{"formula": "ScZrPd6", "sg": "P4/mmm", "xc": "r²SCAN", "absorptive part of the interband relative permittivity at 0.5 eV": 4.6, "absorptive part of the interband relative permittivity at 0.75 eV": 9.2, "absorptive part of the interband relative permittivity at 1 eV": 2.7, "absorptive part of the interband relative permittivity at 1.25 eV": 1.3, "absorptive part of the interband relative permittivity at 1.5 eV": 11, "absorptive part of the interband relative permittivity at 2 eV": 39}
{"formula": "Ba₃Ga₄Ni₄", "sg": "I-43m", "xc": "r²SCAN", "absorptive part of the interband relative permittivity at 0.5 eV": 52, "absorptive part of the interband relative permittivity at 0.75 eV": 49, "absorptive part of the interband relative permittivity at 1 eV": 23, "absorptive part of the interband relative permittivity at 1.25 eV": 23, "absorptive part of the interband relative permittivity at 1.5 eV": 25, "absorptive part of the interband relative permittivity at 2 eV": 19}
{"formula": "ordered BaGe₁.₅Si₀.₅", "sg": "Fmmm", "xc": "r²SCAN", "absorptive part of the interband relative permittivity at 0.5 eV": 45, "absorptive part of the interband relative permittivity at 0.75 eV": 49, "absorptive part of the interband relative permittivity at 1 eV": 33, "absorptive part of the interband relative permittivity at 1.25 eV": 25, "absorptive part of the interband relative permittivity at 1.5 eV": 17, "absorptive part of the interband relative permittivity at 2 eV": 13}
{"formula": "Ga₄LaSr", "sg": "P6/mmm", "xc": "r²SCAN", "absorptive part of the interband relative permittivity at 3 eV": 15, "absorptive part of the interband relative permittivity at 5 eV": 7.9}
{"formula": "As₃Au₃La₂", "sg": "P6₃/mcm", "xc": "r²SCAN+rVV10", "absorptive part of the interband relative permittivity at 0.5 eV": 13, "absorptive part of the interband relative permittivity at 0.75 eV": 9.1, "absorptive part of the interband relative permittivity at 1 eV": 8.7, "absorptive part of the interband relative permittivity at 1.25 eV": 14, "absorptive part of the interband relative permittivity at 1.5 eV": 14, "absorptive part of the interband relative permittivity at 2 eV": 23}
{"formula": "InPd₅Sc₃", "sg": "P6₃/mcm", "xc": "r²SCAN", "absorptive part of the interband relative permittivity at 3 eV": 12, "absorptive part of the interband relative permittivity at 5 eV": 9.3}
{"formula": "C₂CoYb", "sg": "Amm2", "xc": "r²SCAN", "absorptive part of the interband relative permittivity at 3 eV": 10, "absorptive part of the interband relative permittivity at 5 eV": 5.6}
{"formula": "BiCaPd", "sg": "F-43m", "xc": "r²SCAN+rVV10", "absorptive part of the interband relative permittivity at 0.5 eV": 5.2, "absorptive part of the interband relative permittivity at 0.75 eV": 14, "absorptive part of the interband relative permittivity at 1 eV": 15, "absorptive part of the interband relative permittivity at 1.25 eV": 5.6, "absorptive part of the interband relative permittivity at 1.5 eV": 3.1, "absorptive part of the interband relative permittivity at 2 eV": 1.4}